DFT results

Fe6NiRh (space group P4/mmm); r2SCAN; energy above competing phases: 18 meV/atom; cohesive energy: 4.86 eV/atom; states at Fermi level: 0.65 per eV per atom
PbMg(CO3)2 (space group R-3); r2SCAN; shear modulus: 38 GPa; Young's modulus: 101 GPa
SiS2 (space group Pna2_1); HSE06+D3; theoretical least direct gap: 4.22 eV; density: 2.47 g/cm³; energy above competing phases: 33 meV/atom; vs experiment: SiS2 (Ibam): density 2020 kg/m³ (298 K)
PbFCl-type BaBrF; an optimally tuned hybrid (PBE-based); tuned share of exact exchange at short range: 46.7 %; spread of the Wannier function that it's tuned on: 3.11 Å²
KNa2CuO2 (space group I4mm), at 4 GPa; r2SCAN; lattice constant a: 4.491 Å; lattice constant c: 8.948 Å; density: 3.324 g/cm³; mean distance to the nearest neighbour: 2.101 Å; shortest distance from O to its first shell of neighbours: 1.773 Å; longest distance from O to its first shell of neighbours: 1.773 Å
TiCoAs (space group Pnma); r2SCAN; density: 7.57 g/cm³; cohesive energy: 4.86 eV/atom; states at Fermi level: 0.189 per eV per atom
W; SevenNet-0 (machine-learned potential); bulk modulus: 300 GPa; vs experiment: bulk modulus 311 GPa (293 K)
Hf3SiN4 (space group Pm-3m); LDA (remark: doubtful: it includes the strain energy of another functional's geometry); formation energy: -1.52 eV per atom
half-Heusler TaFeSb (space group F-43m); r2SCAN; lowest optical phonon at the zone centre (negative if imaginary): 181.1 cm⁻¹
CaPb3S4 (space group Pm-3m); PBEsol; bulk modulus: 61 GPa
RuRhAl2 (space group Fm-3m); PBE; density of states within about 0.2 eV of the Fermi level: 0.300 states/eV per atom; mean Fermi velocity: 7.660 10⁵ m/s
4H-BaSrMn2O6; r²SCAN+U; largest atomic moment: 2.54 μB; magnetisation: 0.00 T; lead of parallel spins over the best other order: -60 meV per magnetic atom